| Crystal | Space group | Theory | Result |
|---|---|---|---|
| Bi<sub>3</sub>As<sub>5</sub>Te<sub>6</sub> | Pm | SG4 | volume of the conventional unit cell 388.0 Å³; number of atoms in the cell 14 |
| Ti<sub>2</sub>RuCu | Fm-3m | DFT-LDA | volume of the conventional unit cell 219.5 Å³; number of atoms in the cell 16 |
| Nb4Mn3Fe | Pmmm | PET-OMat-S (machine-learned potential) | volume of the conventional unit cell (8 atoms) 116.0 Å³ |
| Ni<sub>2</sub>GeF<sub>8</sub> | C2/m | r2SCAN+rVV10 | volume of the conventional unit cell 277.2 Å³; number of atoms in the cell 22 |